DFT results

Task: estimate the r2SCAN+rVV10 result for tetragonal GaAs [P4₂/mnm] (at a temperature of 300 K).
Answer: cubic forces at classical thermal displacements percent of harmonic 18, four phonon percent of heat carrying phonons scattering 11 and tunnelling percent of conductivity 0.00

Q: What does DFT-r2SCAN give for NaYP2O7 [P21] (at 300 K)?
A: The cubic forces at classical thermal displacements percent of harmonic is 13.

Q: What does DFT-r2SCAN give for cubic CoInCr₄Se₈ [F-43m] (at a temperature of 300 K)?
A: The cubic forces at classical thermal displacements percent of harmonic is 19, the four phonon percent of heat carrying phonons scattering is 9 and the tunnelling percent of conductivity is 10.

Task: estimate the r2SCAN+U result for rhombohedral NiAl₂GeO₆ [R3] (at a temperature of 600 K).
Answer: cubic forces at classical thermal displacements percent of harmonic 16, four phonon percent of heat carrying phonons scattering 5 and tunnelling percent of conductivity 8

Q: What does DFT-r2SCAN give for Cu3VO6 [Cmc21] (at 300 K)?
A: The cubic forces at classical thermal displacements percent of harmonic is 17.

Q: What does r2SCAN+U give for perovskite KCoF₃ [Pm-3m] (at a temperature of 300 K)?
A: The cubic forces at classical thermal displacements percent of harmonic is 24, the four phonon percent of heat carrying phonons scattering is 29 and the tunnelling percent of conductivity is 13.

Q: What does DFT-r2SCAN give for MgZn2(AsO4)2 [P21/c] (at 300 K)?
A: The cubic forces at classical thermal displacements percent of harmonic is 15, the four phonon percent of heat carrying phonons scattering is 15 and the tunnelling percent of conductivity is 18.

Q: What does DFT-r2SCAN give for cubic ZnCr₂Se₂S₂ [F-43m] (at a temperature of 600 K)?
A: The cubic forces at classical thermal displacements percent of harmonic is 24, the four phonon percent of heat carrying phonons scattering is 9 and the tunnelling percent of conductivity is 4.